HSE06 hybrid DFT gives the point defect Se$_{Zn}$ in ZnCdSe$_2$ (R3m, no. 160) (remark: further charges may be stable) a transition level ε(+/0) measured from the VBM of 0.32 eV, a donor ionization energy (+/0) of 1.41 eV, a transition level ε(0/2−) measured from the VBM of 1.56 eV and a transition level ε(0/2−) measured down from the CBM of 0.17 eV. r²SCAN+rVV10 shifted to the HSE06 gap predicts that Fr$_4$Br$_3$Cl (Pm$\bar{3}$m, no. 221) has a direct absorption onset at α = 10 μm⁻¹ of 6.04 eV, a direct absorption coefficient at 589 nm of 0.00 per μm and an ideal solar cell efficiency η (thickness L = 0.5 μm, direct absorption) of 0.0 %. r²SCAN+rVV10 shifted to the HSE06 gap predicts that Bi$_2$K$_2$Rb$_3$Cs (P3m1, no. 156) has a calculated onset–gap separation (E$_{onset}$ − E$_{gap}$) of 0.27 eV, a direct absorption onset at α = 10 μm⁻¹ of 1.71 eV, a direct absorption coefficient at 589 nm of 39 per μm and an ideal solar cell efficiency η (thickness L = 0.5 μm, direct absorption) of 9.5 %. GGA-PBEsol gives Mg2ZrPbO6 (R3) a calculated energy band gap of 2.29 eV. r2SCAN meta-GGA predicts that Ta$_{34}$CsS$_4$ (P4/mmm, no. 123) has a mean specific surface energy of the Wulff polyhedron of 0.62 J m-2, a percentage of total facet area from the dominant form in the equilibrium morphology of 81 %, a Wulff shape flatness of 7.69, an equilibrium crystal shape (ECS) elongation of 1, a Wulff crystal sphericity of 0.50 and a formation energy at a particle size of 5 nm of -0.063 eV per atom. r2SCAN meta-GGA gives NbSbO$_5$ (C2/c, no. 15) an E above hull of 23 meV/atom, an E$_{coh}$ of 5.47 eV per atom, a density ρ of 5.72 g/cm³ and a heat of formation with spin-orbit effects included of -2.152 eV per atom. PBEsol+U gives EuB3O6 (C2/c) (remark: without LO-TO splitting) a highest phonon wavenumber at q = 0 (without LO–TO splitting) of 1417 cm^-1. r2SCAN meta-GGA predicts that chalcopyrite copper aluminum diselenide (I$\bar{4}$2d, no. 122) (at a temperature of 300 K) has a median mean free path Λ of thermal energy carriers of 150 nm, a median heat-carrier speed of 2.5 km/s and a median lifetime of the phonons responsible for heat conduction of 53 ps. r²SCAN+rVV10 with HSE06 band edges gives GaN(11$\bar{2}$0) [P6$_3$mc]/BiO$_2$(100) [C2/c] a valence band step from the substrate to the film of 1.29 eV and a conduction band step from the substrate to the film of 2.18 eV. evGW0+BSE gives MnGe$_2$F$_6$ (P$\bar{1}$, no. 2) a binding energy E$_{bind}$ of the lowest momentum-direct exciton of 1.453 eV, an E$_{opt}$ (first bright exciton) of 5.283 eV and a refractive index n at 589 nm with electron-hole interaction of 1.597. r²SCAN+rVV10 gives Pa$_2$K$_3$RbSe$_6$ (C2/m, no. 12) a magnitude of m$_s$(Pa) with SOC of 0.86 μ_B. r2SCAN meta-GGA predicts that Zr6AuC4 (Cmcm) has a colour parameter L* of 71, an a* value of 1, a b* of 1 and a CIE 1976 a,b chroma of 2. r2SCAN meta-GGA predicts that Co$_7$Fe$_3$ (C2/m, no. 12) has a magnetic moment of 2.20 μ_B/atom. BEEF-vdW predicts that SnCd$_4$S$_5$ (Imm2, no. 44) has a calculated lowest direct bandgap of 1.495 eV. r2SCAN meta-GGA gives AlGa$_3$Ag$_4$Sr$_2$ (P$\bar{4}$m2, no. 115) a bare intraband plasma frequency ħω_p of 5.17 eV, a minimum unscreened plasma energy over polarizations of 3.43 eV, a lowest plasmon energy ħω_pl of 10.16 eV, a plasmonic quality factor −ε$_1$/ε$_2$ at 633 nm of 1.2, a solar absorptivity of the opaque material of 27 % and a T$_{vis}$ of a 10 nm film of 35 %. r2SCAN meta-GGA predicts that the (0001) facet of As$_2$Te$_2$O$_9$ (R$\bar{3}$c, no. 167) (remark: may be polar) has an E$_{surf}$ of 1.43 J m-2. r2SCAN meta-GGA predicts that IrZr$_2$Si (Amm2, no. 38) has an electric field gradient asymmetry η at the silicon nucleus of 0.10. r2SCAN meta-GGA gives Sn$_9$MgCa$_2$ (P4/mmm, no. 123) a volume-normalised absorption cross-section of a small spherical particle in water over 400–700 nm of 8.4 μm²/μm³ and a volume-normalised absorption cross-section of a small spherical particle in water over 700–1350 nm of 1.4 μm²/μm³. r²SCAN+D4 predicts that Be$_4$ZnS$_2$Se$_3$ (Imm2, no. 44) has an average electronic part of the relative permittivity of 5.496 and a long-wavelength index of refraction (isotropic average) of 2.344. r²SCAN+rVV10 gives InAsS (P2$_1$/m, no. 11) (at a temperature of 300 K) a frequency at 50% cumulative lattice thermal conductivity of 73 cm^-1 and a frequency at 90% cumulative lattice thermal conductivity of 186 cm^-1. r2SCAN meta-GGA predicts that NiCo2IrSe8 (P2/m) has an average Co spin magnetic moment within the atomic sphere of 1.44 μ_B. SCAN+rVV10 predicts that In2AlGa3P6 (P1) (remark: doubtful) has an electron band mass of 0.32 m0. r2SCAN meta-GGA gives Cs2AgBiBr6 (Fm-3m) (at 2 GPa) a lattice parameter along the a axis of 11.09 angstrom, a density ρ of 5.169 g/cm³, a mean nearest-neighbour (NN) spacing of 2.978 angstrom, a minimum first-shell coordination distance d$_{min}$ of Ag of 2.732 angstrom, a longest center-to-vertex distance in the Ag coordination polyhedron of 2.732 angstrom and a volume strain ε$_V$ of -6.408 %. When Cs2AgBiBr6 (cubic double perovskite, Fm-3m) at ambient pressure is measured, a = 11.25 Å (single crystal, 298 K). r²SCAN+rVV10 predicts that (TiO$_2$)$_{0.29}$(TeO$_2$)$_{0.71}$ glass (remark: a learned potential made the glass) has an isochoric specific heat capacity from harmonic phonons at 500 K of 0.492 kJ/(kg K) and an isochoric specific heat capacity from harmonic phonons at 600 K of 0.507 kJ/(kg K).